Calculated properties

Calculations on Ag8SnSe6 (silver tin selenide) in Pmn2_1 with vdW-DF-cx (remark: it relaxed far from the starting structure) yield a unit cell volume (Z = 2) of 667.2 Å³. Calculations on AgPbI3 (silver lead iodide) in Cmcm with LAK yield a unit cell volume of 788.1 Å³ and a number of formula units Z of 4. Calculations on Ti4PdZn intermetallic in P4/mmm with r2SCAN meta-GGA yield a conventional cell volume (6 atoms) of 95.88 Å³. With revTPSS, we obtain for ZrHfO4 (zirconium hafnium oxide) in Cmmm a cell volume of 153.1 Å³ and a number of formula units Z of 2. With BEEF-vdW, we obtain for ordered Rb0.5Cs0.5Br in R-3m a unit cell volume (hexagonal axes, 12 atoms) of 578.0 Å³. Calculations on Ti3NbN4 (titanium niobium nitride) in R-3m with GGA-PBEsol yield a unit cell volume (hexagonal axes) of 460.6 Å³ and a number of formula units Z of 6. With r2SCAN+U, we obtain for RbMoO(PO4)Cl in P4/nmm a unit cell volume (18 atoms) of 317.5 Å³. Calculations on In2Al2Bi3As (indium aluminum bismuth arsenide) in Cmm2 with r2SCAN meta-GGA yield a unit cell volume of 521.3 Å³ and a number of atoms in the cell of 16. Calculations on Ga3AlPAs3 in R3m with PET-OMAD-S (machine-learned potential) yield a cell volume (hexagonal axes) of 530.3 Å³ and a number of formula units Z of 3. With r2SCAN+U, we obtain for La2ZnO4 (lanthanum zinc oxide) in P4_2/ncm a unit cell volume of 393.7 Å³ and a number of atoms in the cell of 28. Calculations on Ba3PbO4 (barium lead oxide) in Amm2 with rev-vdW-DF2 yield a unit cell volume (16 atoms) of 327.4 Å³. Calculations on Li6VSbO8 in P2 with r2SCAN meta-GGA yield a conventional cell volume of 142.3 Å³, a number of formula units Z of 1 and a volume per atom of 8.895 Å³.